r²SCAN+U+rVV10 run on Cs₂KVI₆ (C2/m) finished: net magnetization = 0.2 Bohr magnetons per atom
r²SCAN+U run on FeZr₃F₁₅ (R-3c) finished: principal EFG component Vzz at the Fe site = 0.63 ×10²¹ V/m², asymmetry parameter η of the Fe EFG tensor = 0.00, principal EFG component Vzz at the Zr site = -3.38 ×10²¹ V/m², asymmetry parameter η of the Zr EFG tensor = 0.16, modulus of the zirconium nuclear quadrupole coupling e²Qq/h = 14.4 MHz, highest pure quadrupole resonance frequency of zirconium = 4.30 MHz
hybrid DFT (HSE06) run on MoSi₇Se₈S₇Cl (P1) finished: computed lowest direct bandgap = 2.42 eV
hybrid DFT (HSE06) run on KTmSiS₄ (P2₁) (remark: 4f levels left out) finished: computed lowest direct bandgap = 4.00 eV
r²SCAN+rVV10 run on PtSbS₄ (C2/m) finished: ρλ along the worst axis = 54.9 ×10⁻¹⁶ Ω m²
r²SCAN+rVV10 run on tetragonal LaCuOSe(100)/tetragonal SrHBr(001) finished: work of separation W_sep = 0.395 J m⁻², minimum interfacial distance = 3.33 angstrom, dipole potential step across the interface = -0.193 eV
DFT (r2SCAN) run on Rb2PrGdO4 (P-3m1) finished: shortest Gd–O bond length = 2.37 angstrom, shortest Pr–O bond length = 2.43 angstrom, shortest Rb–O bond length = 2.95 angstrom
DFT (r2SCAN) run on LiCuMgF₆ (P4₂nm) finished: modulus of the copper nuclear quadrupole coupling e²Qq/h = 0.869 MHz, highest pure quadrupole resonance frequency of copper = 0.482 MHz, principal EFG component Vzz at the Mg site = 0.54 ×10²¹ V/m², asymmetry parameter η of the Mg EFG tensor = 0.45, modulus of the magnesium nuclear quadrupole coupling e²Qq/h = 2.60 MHz, highest pure quadrupole resonance frequency of magnesium = 0.753 MHz
r²SCAN+rVV10 with HSE06 band edges run on monolayer PtS2 on Pb(100) (remark: this method failed a lab check: a barrier's change between two contacts, against spectra) finished: Schottky barrier to the conduction band = 0.717 eV, Schottky barrier to the valence band = 1.93 eV
DD-r²SCANH with spin-orbit coupling run on Mg3ZnO4 (Pm-3m) finished: computed E_gap = 5.9 eV
r²SCAN+rVV10 run on C₂H₆O₆S₂Zn (Cc) finished: stiffness coefficient c46 = -0.9 GPa
PET-MAD-S 1.6 (machine-learned potential) run on BeCu₂F₄ (I-42m) finished: atomic volume = 11 Å^3/atom
the RPA on formation and cohesion (on r²SCAN's orbitals) run on MnRu₂Al₃ (P4/mmm) (remark: from α-Mn) finished: formation energy from exact exchange plus RPA correlation (EXX+RPA) = -0.582 eV atom⁻¹
DFT (r2SCAN) run on AcMg₂In₂ (I4/mmm) finished: perceptual lightness L* = 79, CIE 1976 a* coordinate = 1, colour coordinate b* = 3, C* = 3
r²SCAN+rVV10 run on La₆Ge₃I₅ (C2/m) finished: ħω_p (intraband, unscreened) = 1.76 eV, minimum principal-axis bare plasma energy ħω_p,min = 0.69 eV, energy of the lowest-lying plasmon = 0.61 eV, interband absorption onset energy = 0.66 eV, energy width of the transparent range above the plasmon = 0.04 eV, opaque-surface solar absorptance α_sol = 72 %
DFT (r2SCAN) run on K₃HgZn₂F₉ (P-3m1) finished: number of electrons in occupied 3p states per K atom = 6.0, mean energy of the filled potassium 3p states measured from the valence band edge = -11.40 eV, number of electrons in occupied 5d states per Hg atom = 9.9, mean energy of the filled mercury 5d states measured from the valence band edge = -4.31 eV, number of electrons in occupied 3d states per Zn atom = 9.9, mean energy of the filled zinc 3d states measured from the valence band edge = -3.47 eV